First-principles data

[DFT (r2SCAN)] CaSnN2 (space group Pna2_1, No. 33): shear modulus G = 37.1 GPa, modulus of elasticity in tension = 99.2 GPa, Poisson coefficient = 0.34, mass density = 4.70 g/cm3, bulk modulus of elasticity = 94.2 GPa, A^U = 1.5
[DFT (r2SCAN)] Ba2Pd5P (space group I4mm): shear modulus G = 25.8 GPa, modulus of elasticity in tension = 70.3 GPa, Poisson coefficient = 0.36, mass density = 7.73 g/cm3, bulk modulus of elasticity = 84.0 GPa, A^U = 0.15
[DFT (r2SCAN)] NbWMo3 (space group C2/m, No. 12): shear modulus G = 117 GPa, modulus of elasticity in tension = 306 GPa, Poisson coefficient = 0.30, mass density = 11.6 g/cm3, bulk modulus of elasticity = 261 GPa, A^U = 0.26
[DFT (r2SCAN)] Y4Au2Zn (space group R-3m, No. 166): shear modulus G = 30.9 GPa, modulus of elasticity in tension = 80.7 GPa, Poisson coefficient = 0.31, mass density = 7.62 g/cm3, bulk modulus of elasticity = 69.3 GPa, A^U = 0.19
[DFT (r2SCAN)] Sr2Zn3InGe4 (space group P-4m2, No. 115): shear modulus G = 27.6 GPa, modulus of elasticity in tension = 71.9 GPa, Poisson coefficient = 0.30, mass density = 5.98 g/cm3, bulk modulus of elasticity = 60.4 GPa, A^U = 1.8
[r2SCAN+rVV10] C14H18N2O (space group P-1, No. 2): shear modulus G = 5.0 GPa, modulus of elasticity in tension = 13.1 GPa, Poisson coefficient = 0.31, mass density = 1.31 g/cm3, bulk modulus of elasticity = 10.9 GPa, A^U = 3.2
[DFT (PBEsol)] HfAu (space group P4/nmm, No. 129): shear modulus G = 69 GPa, modulus of elasticity in tension = 180 GPa
[DFT (r2SCAN)] Sc6Ru5As (space group Immm, No. 71): shear modulus G = 62.0 GPa, modulus of elasticity in tension = 162 GPa, Poisson coefficient = 0.31, mass density = 7.07 g/cm3, bulk modulus of elasticity = 141 GPa, A^U = 0.14
[r2SCAN+rVV10] mitrofanovite Pt3Te4: shear modulus G = 34.9 GPa, modulus of elasticity in tension = 88.9 GPa, Poisson coefficient = 0.27, mass density = 11 g/cm3, bulk modulus of elasticity = 56.7 GPa, A^U = 1.9
[DFT (r2SCAN)] YFe2B2 (space group I4/mmm, No. 139): shear modulus G = 87 GPa, modulus of elasticity in tension = 217 GPa
[DFT (r2SCAN)] Y4Pt3Cu (space group Pm, No. 6): shear modulus G = 32.5 GPa, modulus of elasticity in tension = 87.9 GPa, Poisson coefficient = 0.35, mass density = 9.48 g/cm3, bulk modulus of elasticity = 98.3 GPa, A^U = 0.30
[DFT (r2SCAN)] Rb2UO2Cl4·2H2O (space group P-1): shear modulus G = 5.3 GPa, modulus of elasticity in tension = 14.4 GPa, Poisson coefficient = 0.34, mass density = 3.44 g/cm3, bulk modulus of elasticity = 14.8 GPa, A^U = 2.3